crystal	symmetry	system	experiment	method	remark	result
Tutton salt Tl₂Zn(SeO₄)₂·6H₂O	-	-	-	r2SCAN meta-GGA	-	energy separation ΔE to the next valence band 0.00 eV
Sc₃Mg₄S₈	No. 12	-	-	r2SCAN meta-GGA	metallic, and in good metals electrons carry most of the heat	bulk-to-shear modulus ratio 1.48; P-wave velocity VP 7.33 km/s; shear-wave speed cs 4.37 km/s; vm 4.84 km/s; Debye temperature θD 542 K; minimum lattice thermal conductivity κ_min 1.3 W m⁻¹ K⁻¹
HfScGe₂N₅	No. 12	-	-	r2SCAN meta-GGA	-	formation energy -0.98 eV/atom
ScRb₃F₆	No. 225	-	-	DD-PBE0	-	optical absorption threshold at 10 per micron 12.43 eV; reflectance at 589 nm 2.304 %; n(589 nm) 1.358; extinction coefficient at 589 nm 0.000; n(193 nm) 1.397; extinction coefficient at 193 nm 0.000
Ni₆Ca₂As₅	No. 139	-	-	r2SCAN meta-GGA	-	interband contribution to ε2 at 3 eV 8.0; interband contribution to ε2 at 5 eV 6.8
double perovskite OsNiLa₂O₆	-	-	-	r2SCAN meta-GGA	-	net magnetic moment μ 0.00 μ_B/atom
BaSrO₄	No. 12	-	-	HSE06 hybrid DFT	-	ε∞ 3.11; refractive index (RI) 1.76; birefringence Δn 0.100; below-gap reflectance 0.076; αel 9.21 Å³ per formula unit
Mn2FeGa3	P4/mmm	(103) surface, slab: large	-	r2SCAN meta-GGA	-	r2SCAN-calculated hydrogen adsorption energy ΔE_H -0.31 eV
Al₃PtIr₂Zr₃	No. 189	-	-	r2SCAN meta-GGA	-	mean imaginary part of the interband dielectric function from 800 to 2500 nm 27
Ga₄P₃Sb	No. 121	V_Sb⁰ center, supercell size: 32 atoms	-	GGA-PBEsol	-	maximum spin magnetic moment on a single atom 0.058 μ_B
PdTa	No. 129	uniaxially strained by +0.8% along [100]	-	HSE06 hybrid DFT	-	volume 16.4 Å³/atom
NiP₂TeO₈	No. 11	-	-	r2SCAN+U	-	Te 5p PDOS per atom integrated over occupied states 1.8; mean energy of the filled tellurium 5p states measured from the valence band edge -5.53 eV; O 2p PDOS per atom integrated over occupied states 5.0; mean energy of the filled oxygen 2p states measured from the valence band edge -3.15 eV
C₄H₆O₂N₂	No. 7	-	-	r2SCAN+rVV10	-	average volume of carbon atoms by Bader partitioning 7.4 Å³; average volume of hydrogen atoms by Bader partitioning 4.7 Å³; average volume of oxygen atoms by Bader partitioning 16.4 Å³; average volume of nitrogen atoms by Bader partitioning 17.2 Å³
GaFe₈	No. 139	-	-	BEEF-vdW	-	net magnetic moment μ 2.11 μ_B/atom
Rh₂FeScSb₂	No. 31	-	-	r2SCAN meta-GGA	-	μ_Sc -0.09 μ_B; μ_Fe 3.25 μ_B
Sr6ON2F3	C2/m	-	-	HSE06 hybrid DFT	-	ε∞ 4.67; refractive index (RI) 2.16; birefringence Δn 0.285; below-gap reflectance 0.135; αel 30.6 Å³ per formula unit
spinel Zr₃N₄	-	-	-	HSE06+SOC	-	intrinsic electrical conductivity divided by the relaxation time at 900 K 0.00082 ×10¹⁸ per Ω m s
CuRhNi₂Sc₄	No. 166	-	-	r2SCAN meta-GGA	-	elastic stiffness constant C11 186 GPa; elastic stiffness constant C12 83.8 GPa; elastic stiffness constant C13 82.3 GPa; elastic stiffness constant C33 186 GPa; elastic stiffness constant C44 52.9 GPa; elastic stiffness constant C14 0.1 GPa
MoICl₃	No. 9	-	-	r2SCAN+U+rVV10	-	NN Mo–Cl separation 2.35 Å; NN Mo–I separation 2.72 Å
La₂I₅Cl	No. 6	-	-	r2SCAN+rVV10 shifted to the HSE06 gap	-	index of refraction at 589 nm approximately perpendicular to the bc-plane 2.26; refractive index (589 nm, 3° from c) 2.33; index of refraction for b-polarized light (589 nm) 2.35
α-Ta(110) grown on orthorhombic Ru₂Si(010)	-	-	-	r2SCAN+rVV10	-	work of separation (WoS) 5.39 J m-2; shortest distance across the interface 2.48 Å; work function of Ta minus that of Ru₂Si 0.23 eV
PbB₄O₇	No. 31	at T = 600 K	-	r2SCAN meta-GGA	-	frequency below which phonons contribute 50% of κL in 100 nm grains 234 cm-1; frequency below which phonons contribute 90% of κL in 100 nm grains 642 cm-1
Gd₃Sb₅O₁₂	No. 217	-	-	r2SCAN meta-GGA	-	formation energy -2.37 eV/atom
SnCdS₂	No. 123	-	-	RPA@r2SCAN	-	formation energy -0.59 eV/atom
SnAg₂CeBr₈	No. 10	119Sn nuclear gamma resonance (NGR) spectrum	-	r2SCAN+rVV10	-	δ(Sn) relative to CaSnO₃ or SnO₂ 3.38 mm/s; ΔEQ(Sn) 0.54 mm/s; principal EFG component Vzz at the Sn site -6.36 ×10²¹ V/m²; asymmetry parameter of the electric field gradient at Sn 0.32
K2MnBr4	I4/mmm	-	-	MACE-MPA-0 (machine-learned potential)	not the ground state	volume 34.3 Å³/atom
Fe₄CoMgO₈	No. 160	-	-	r2SCAN+U	-	energy above hull (E_hull) 13 meV atom⁻¹; ρ_calc 4.85 g cm⁻³
Ti₅Ge₃	No. 193	-	-	phonons alone in r2SCAN, at 300 K	-	electron λ_mfp (300 K, r2SCAN, any SOC correction applied) 4.4 nm; intrinsic (phonon-limited) resistivity ρe-ph at T = 300 K (r²SCAN plus SOC correction, if any) 56.16 micro-ohm cm
CdAg₂SiTeSe₃	No. 8	-	-	r2SCAN+rVV10 shifted to the HSE06 gap	-	calculated offset of the absorption onset above the band gap 0.24 eV; optical absorption edge at 10 μm⁻¹ (direct transitions only) 2.66 eV; direct absorption coefficient at 589 nm 4.9 per μm; ideal solar cell efficiency for a 0.5 μm thick absorber with direct absorption only 26.6 %
IrTe3	P21/c	-	IrTe3 (phase not stated): density = 9.5 g/cm³ (298 K)	r2SCAN+rVV10	-	energy above hull (E_hull) 0.0 meV atom⁻¹; crystal binding energy relative to isolated atoms 4.06 eV/atom; ρ_calc 8.54 g cm⁻³; formation energy with SOC -0.269 eV/atom
MgTiF6	Fm-3m	-	-	HSE06+BSE	-	Eb^exc of the direct-exciton ground state 3.594 eV; E_opt (first bright exciton) 4.586 eV; refractive index n at 589 nm with electron-hole interaction 1.565
orthorhombic AlGaN₂(100) [wurtzite (11-20)] covered by cubic CaF₂(110)	-	-	-	r2SCAN+rVV10 with HSE06 band edges	-	VBM of CaF₂ relative to AlGaN₂ -4.33 eV; CBM of CaF₂ relative to AlGaN₂ 0.77 eV